First-principles data

formula & symmetry & theory & result \\
\hline
Sr2PtRuO6 & C2/m & r2SCAN & free-carrier plasma frequency 1.60 eV; Fermi velocity v_F (rms) 2.79 ×10⁵ m/s; interconnect figure of merit ρλ 59.5 ×10⁻¹⁶ Ω m²; plasma frequency along the direction where it is lowest 0.91 eV; maximum plasma frequency 1.94 eV; best-axis ρλ 43.9 ×10⁻¹⁶ Ω m² \\
La6SnP2Se3 & C2/m & r2SCAN+rVV10 & free-carrier plasma frequency 3.20 eV; Fermi velocity v_F (rms) 5.78 ×10⁵ m/s; interconnect figure of merit ρλ 28.7 ×10⁻¹⁶ Ω m²; plasma frequency along the direction where it is lowest 3.00 eV; maximum plasma frequency 3.31 eV; best-axis ρλ 26.4 ×10⁻¹⁶ Ω m² \\
Sr2CaZn3Sn4 & P-4m2 & r2SCAN & free-carrier plasma frequency 3.59 eV; Fermi velocity v_F (rms) 8.20 ×10⁵ m/s; interconnect figure of merit ρλ 35.9 ×10⁻¹⁶ Ω m²; plasma frequency along the direction where it is lowest 0.79 eV; maximum plasma frequency 4.36 eV; best-axis ρλ 24.6 ×10⁻¹⁶ Ω m² \\
Pd2Au3Bi2 & P-1 & r2SCAN & free-carrier plasma frequency 4.92 eV; Fermi velocity v_F (rms) 6.97 ×10⁵ m/s; interconnect figure of merit ρλ 14.9 ×10⁻¹⁶ Ω m²; plasma frequency along the direction where it is lowest 4.20 eV; maximum plasma frequency 5.37 eV; best-axis ρλ 12.9 ×10⁻¹⁶ Ω m² \\
SrMgAuGa2 & Imm2 & r2SCAN & free-carrier plasma frequency 5.04 eV; Fermi velocity v_F (rms) 7.32 ×10⁵ m/s; interconnect figure of merit ρλ 15.0 ×10⁻¹⁶ Ω m²; plasma frequency along the direction where it is lowest 4.51 eV; maximum plasma frequency 5.70 eV; best-axis ρλ 13.7 ×10⁻¹⁶ Ω m² \\
Ca2Ir2Si2C & C2/m & r2SCAN & free-carrier plasma frequency 2.91 eV; Fermi velocity v_F (rms) 3.30 ×10⁵ m/s; interconnect figure of merit ρλ 21.6 ×10⁻¹⁶ Ω m²; plasma frequency along the direction where it is lowest 2.01 eV; maximum plasma frequency 3.47 eV; best-axis ρλ 15.2 ×10⁻¹⁶ Ω m² \\
Sc3ZrPt12 & P4/mmm & r2SCAN & free-carrier plasma frequency 3.85 eV; Fermi velocity v_F (rms) 3.90 ×10⁵ m/s; interconnect figure of merit ρλ 15.2 ×10⁻¹⁶ Ω m²; plasma frequency along the direction where it is lowest 3.28 eV; maximum plasma frequency 4.10 eV; best-axis ρλ 13.4 ×10⁻¹⁶ Ω m² \\
Sc2MgAu6 & C2/m & r2SCAN & free-carrier plasma frequency 4.07 eV; Fermi velocity v_F (rms) 5.08 ×10⁵ m/s; interconnect figure of merit ρλ 16.9 ×10⁻¹⁶ Ω m²; plasma frequency along the direction where it is lowest 3.59 eV; maximum plasma frequency 4.70 eV; best-axis ρλ 13.2 ×10⁻¹⁶ Ω m² \\
La4ZnSn8 & Pmm2 & r2SCAN & free-carrier plasma frequency 3.00 eV; Fermi velocity v_F (rms) 5.40 ×10⁵ m/s; interconnect figure of merit ρλ 32.1 ×10⁻¹⁶ Ω m²; plasma frequency along the direction where it is lowest 1.36 eV; maximum plasma frequency 3.85 eV; best-axis ρλ 20.1 ×10⁻¹⁶ Ω m² \\
Ta4VW5 & P4/mmm & r2SCAN & free-carrier plasma frequency 7.19 eV; Fermi velocity v_F (rms) 6.29 ×10⁵ m/s; interconnect figure of merit ρλ 6.93 ×10⁻¹⁶ Ω m²; plasma frequency along the direction where it is lowest 6.37 eV; maximum plasma frequency 7.57 eV; best-axis ρλ 6.20 ×10⁻¹⁶ Ω m² \\
AuCu3-type YIn3 & Pm-3m & r2SCAN & free-carrier plasma frequency 6.41 eV; Fermi velocity v_F (rms) 8.79 ×10⁵ m/s; interconnect figure of merit ρλ 11.4 ×10⁻¹⁶ Ω m² \\
Ni6Zn2B & Fm-3m & r2SCAN & free-carrier plasma frequency 3.06 eV; Fermi velocity v_F (rms) 2.07 ×10⁵ m/s; interconnect figure of merit ρλ 13.0 ×10⁻¹⁶ Ω m²; transport spin polarization 1 % \\
Ba8SrAg2 & C2/m & r2SCAN & free-carrier plasma frequency 1.32 eV; Fermi velocity v_F (rms) 1.94 ×10⁵ m/s; interconnect figure of merit ρλ 59.8 ×10⁻¹⁶ Ω m²; plasma frequency along the direction where it is lowest 1.23 eV; maximum plasma frequency 1.46 eV; best-axis ρλ 49.5 ×10⁻¹⁶ Ω m² \\
NiCo2Se4 & Fd-3m & r2SCAN & free-carrier plasma frequency 2.42 eV; Fermi velocity v_F (rms) 3.23 ×10⁵ m/s; interconnect figure of merit ρλ 30.0 ×10⁻¹⁶ Ω m² \\
BaCoP & P4/nmm & r2SCAN+rVV10 & free-carrier plasma frequency 2.72 eV; Fermi velocity v_F (rms) 3.89 ×10⁵ m/s; interconnect figure of merit ρλ 26.9 ×10⁻¹⁶ Ω m²; plasma frequency along the direction where it is lowest 1.68 eV; maximum plasma frequency 3.11 eV; best-axis ρλ 21.3 ×10⁻¹⁶ Ω m² \\
Cu2ZnInSe4 & I-42m & r2SCAN & free-carrier plasma frequency 2.80 eV; Fermi velocity v_F (rms) 3.64 ×10⁵ m/s; interconnect figure of merit ρλ 24.7 ×10⁻¹⁶ Ω m²; plasma frequency along the direction where it is lowest 2.56 eV; maximum plasma frequency 2.91 eV; best-axis ρλ 23.7 ×10⁻¹⁶ Ω m² \\
VCuAu & P4/nmm & r2SCAN & free-carrier plasma frequency 3.99 eV; Fermi velocity v_F (rms) 4.04 ×10⁵ m/s; interconnect figure of merit ρλ 14.1 ×10⁻¹⁶ Ω m²; plasma frequency along the direction where it is lowest 3.69 eV; maximum plasma frequency 4.14 eV; best-axis ρλ 12.7 ×10⁻¹⁶ Ω m² \\
AuGe4Te5 & I4/mmm & r2SCAN+rVV10 & free-carrier plasma frequency 4.04 eV; Fermi velocity v_F (rms) 8.11 ×10⁵ m/s; interconnect figure of merit ρλ 25.4 ×10⁻¹⁶ Ω m²; plasma frequency along the direction where it is lowest 3.45 eV; maximum plasma frequency 5.01 eV; best-axis ρλ 17.2 ×10⁻¹⁶ Ω m² \\
Ba2Al2Bi3 & C2/m & r2SCAN+rVV10 & free-carrier plasma frequency 1.48 eV; Fermi velocity v_F (rms) 3.61 ×10⁵ m/s; interconnect figure of merit ρλ 93.2 ×10⁻¹⁶ Ω m²; plasma frequency along the direction where it is lowest 0.74 eV; maximum plasma frequency 2.19 eV; best-axis ρλ 49.7 ×10⁻¹⁶ Ω m² \\
Mn8Ge & Fmmm & r2SCAN & free-carrier plasma frequency 3.30 eV; Fermi velocity v_F (rms) 3.25 ×10⁵ m/s; interconnect figure of merit ρλ 15.9 ×10⁻¹⁶ Ω m²; plasma frequency along the direction where it is lowest 2.74 eV; maximum plasma frequency 3.82 eV; best-axis ρλ 11.6 ×10⁻¹⁶ Ω m² \\
MgZn3Sb3 & R-3 & r2SCAN & free-carrier plasma frequency 3.29 eV; Fermi velocity v_F (rms) 5.84 ×10⁵ m/s; interconnect figure of merit ρλ 28.8 ×10⁻¹⁶ Ω m²; plasma frequency along the direction where it is lowest 2.54 eV; maximum plasma frequency 3.60 eV; best-axis ρλ 24.1 ×10⁻¹⁶ Ω m² \\
La2PtAgGe4 & Amm2 & r2SCAN & free-carrier plasma frequency 3.18 eV; Fermi velocity v_F (rms) 5.00 ×10⁵ m/s; interconnect figure of merit ρλ 27.0 ×10⁻¹⁶ Ω m²; plasma frequency along the direction where it is lowest 2.54 eV; maximum plasma frequency 3.76 eV; best-axis ρλ 21.4 ×10⁻¹⁶ Ω m² \\
ScZr2Ge2 & P4/mbm & r2SCAN & free-carrier plasma frequency 2.36 eV; Fermi velocity v_F (rms) 2.83 ×10⁵ m/s; interconnect figure of merit ρλ 26.0 ×10⁻¹⁶ Ω m²; plasma frequency along the direction where it is lowest 2.16 eV; maximum plasma frequency 2.72 eV; best-axis ρλ 19.7 ×10⁻¹⁶ Ω m² \\
Mn4Pt15Zn & P4/mmm & r2SCAN & free-carrier plasma frequency 5.03 eV; Fermi velocity v_F (rms) 4.42 ×10⁵ m/s; interconnect figure of merit ρλ 9.47 ×10⁻¹⁶ Ω m²; plasma frequency along the direction where it is lowest 4.71 eV; maximum plasma frequency 5.19 eV; best-axis ρλ 8.82 ×10⁻¹⁶ Ω m² \\